Computed values

Formula; Space group; System; Method; Lattice thermal conductivity along [001] at room temperature obtained by solving the BTE with r2SCAN force constants [W/m·K]
TlBr3; #66; temperature: 300; r²SCAN; 0.50
SrPbTeO6; #149; temperature: 300; r²SCAN; 3.46